Calculated properties

Q: What does r2SCAN+rVV10 give for amorphous Hf54Ti22Ta13Zr11 oxide (remark: a learned potential made the glass)?
A: The vibrational entropy at 300 K is 2.31 k_B per atom and the ZPE is 70.4 meV atom⁻¹.

Task: estimate the r²SCAN result for amorphous Fe67Co18Nb8B7 (remark: a learned potential made the glass; some cells are partly ordered).
Answer: vibrational entropy at 300 K 3.38 k_B per atom and ZPE 40.5 meV atom⁻¹

Task: estimate the r²SCAN result for amorphous W80Mo20 (remark: a learned potential made the glass; some cells are partly ordered).
Answer: vibrational entropy at 300 K 4.43 k_B per atom and ZPE 26.9 meV atom⁻¹

Task: estimate the r2SCAN+rVV10 result for a-Ge21Sb10Te9Se60 (at.%) (remark: a learned potential made the glass).
Answer: vibrational entropy at 300 K 5.06 k_B per atom and ZPE 25.9 meV atom⁻¹

Q: What does r2SCAN+rVV10 give for a-Si46Te54 (at.%) (remark: a learned potential made the glass)?
A: The vibrational entropy at 300 K is 4.43 k_B per atom and the ZPE is 36.3 meV atom⁻¹.

Q: What does r2SCAN+rVV10 give for amorphous Sb45Ge19S36 (remark: a learned potential made the glass)?
A: The vibrational entropy at 300 K is 4.69 k_B per atom and the ZPE is 29.5 meV atom⁻¹.

Q: What does r2SCAN+rVV10 give for a-Si0.67Zr0.24B0.09O1.52N0.29 (remark: a learned potential made the glass)?
A: The vibrational entropy at 300 K is 1.77 k_B per atom and the ZPE is 98.7 meV atom⁻¹.

Q: What does r²SCAN give for Fe37Co31B32 metallic glass (at.%) (remark: a learned potential made the glass)?
A: The vibrational entropy at 300 K is 2.69 k_B per atom and the ZPE is 56.0 meV atom⁻¹.

Q: What does r2SCAN+rVV10 give for a-Ge17Sb48Te35 (at.%) (remark: a learned potential made the glass)?
A: The vibrational entropy at 300 K is 5.75 k_B per atom and the ZPE is 19.0 meV atom⁻¹.

Q: What does r2SCAN+rVV10 give for a-(SiO2)0.667(B2O3)0.233(P2O5)0.1 (remark: a learned potential made the glass)?
A: The vibrational entropy at 300 K is 1.65 k_B per atom and the ZPE is 113 meV atom⁻¹.

Q: What does r²SCAN give for Fe41Zr19Co18P22 metallic glass (at.%) (remark: a learned potential made the glass)?
A: The vibrational entropy at 300 K is 3.50 k_B per atom and the ZPE is 39.0 meV atom⁻¹.

Task: estimate the r2SCAN+rVV10 result for a-(La2O3)0.67(Y2O3)0.165(BaO)0.165 (remark: a learned potential made the glass).
Answer: vibrational entropy at 300 K 3.26 k_B per atom and ZPE 47.3 meV atom⁻¹

Q: What does r2SCAN+rVV10 give for a-N30Si70 (2.320 g/cm3) (remark: a learned potential made the glass)?
A: The vibrational entropy at 300 K is 1.89 k_B per atom and the ZPE is 81.3 meV atom⁻¹.

Task: estimate the r²SCAN result for amorphous Ni44Au31P25 (remark: a learned potential made the glass; the alloy has partly unmixed).
Answer: vibrational entropy at 300 K 4.28 k_B per atom and ZPE 33.4 meV atom⁻¹

Q: What does r2SCAN+rVV10 give for a-As23Se77 (at.%) (remark: a learned potential made the glass)?
A: The vibrational entropy at 300 K is 5.21 k_B per atom and the ZPE is 25.2 meV atom⁻¹.

Task: estimate the r2SCAN+rVV10 result for a-(HfO2)0.444(SiO2)0.254(ZrO2)0.243(Al2O3)0.058 (remark: a learned potential made the glass).
Answer: vibrational entropy at 300 K 2.14 k_B per atom and ZPE 78.8 meV atom⁻¹